First-principles data

Sn<sub>2</sub>IrNi [P-3m1, trigonal] by r²SCAN → avg. Bader vol. (Ni) 13.8 Å3, avg. Bader vol. (Ir) 22.0 Å3, avg. Bader vol. (Sn) 18.7 Å3
MoW3 [P2/m] by PBEsol+DMFT → max. long-lived d moment (PM state) 0.000 Bohr magnetons, maximum short-time (τ = 0) d-shell moment 1.723 Bohr magnetons, quasiparticle mass enhancement 1.026